DFT results

orthorhombic Al3 Cu1 Ge2 In1 Mg2 in Amm2, no. 38 was studied in MS-PBEl, where its conventional cell volume (Z = 2) equals 327.1 Å³.
Within DFT (PBEsol), rhombohedral Cd2 Mg2 S3 Te1 in R3m, no. 160 is found to have a cell volume V (hexagonal axes, 24 atoms) of 624.7 Å³ and a volume per atom of 26.03 Å³.
Within r2SCAN+rVV10, tetragonal Al4 Pt1 Sn1 in P4/mmm, no. 123 is found to have a unit cell volume (6 atoms) of 117.5 Å³.
Within r2SCAN+rVV10, orthorhombic Cr1 K2 Li1 Se4 in Fddd, no. 70 is found to have a unit-cell volume of 1740 Å³ and a number of atoms in the cell of 64.
monoclinic C2H4N2NiO4 in P2_1/c, no. 14 was studied in rVV10 (remark: not the ground state), where its cell volume V (Z = 4) equals 510.8 Å³ and its volume per atom equals 9.823 Å³.
Within r2SCAN+rVV10, monoclinic ZnC4H2O4·2H2O in P2_1/c, no. 14 is found to have a unit cell volume (34 atoms) of 295.5 Å³.
tetragonal C1 N1 Zr2 in P4/mmm, no. 123 was studied in r2SCAN meta-GGA, where its cell volume V equals 50.23 Å³ and its number of formula units Z equals 1.
rhombohedral Ba1 Cd1 O14 Ta3 Tl3 in R-3m, no. 166 was studied in DFT (PBEsol), where its unit-cell volume (hexagonal axes, 66 atoms) equals 889.7 Å³.
trigonal Cd7 Mg1 O8 in P3m1, no. 156 was studied in r2SCAN meta-GGA, where its unit cell volume equals 250.1 Å³, its number of formula units Z equals 1 and its volume per atom equals 15.63 Å³.
Within HSE06 hybrid DFT, trigonal N4 Ru1 W3 in P-3m1, no. 164 is found to have a unit-cell volume of 79.56 Å³ and a number of atoms in the cell of 8.
Within r2SCAN meta-GGA, triclinic Pd4 Ta1 V3 in P-1, no. 2 is found to have a cell volume V of 236.6 Å³ and a number of atoms in the cell of 16.
Al3In in Pm-3m was studied in PET-OMAD-S (machine-learned potential), where its cell volume V equals 74.49 Å³, its number of formula units Z equals 1 and its volume per atom equals 18.62 Å³.
Within HSE06 hybrid DFT, tetragonal Mo1 N1 Ta1 in P4/nmm, no. 129 is found to have a unit cell volume of 73.06 Å³, a number of formula units Z of 2 and a volume per atom of 12.18 Å³.
hexagonal Al1 S6 Ta3 in P6_322, no. 182 was studied in HSE06 hybrid DFT, where its unit cell volume (20 atoms) equals 344.2 Å³ and its volume per atom equals 17.21 Å³.
Within r2SCAN+rVV10, orthorhombic Ba6 O15 Ti4 in Pmma, no. 51 is found to have a cell volume (50 atoms) of 693.0 Å³.
Within HSE06 hybrid DFT, LiBaCaNbO5 in P4/nmm is found to have a unit-cell volume of 242.1 Å³, a number of atoms in the cell of 18 and a volume per atom of 13.45 Å³.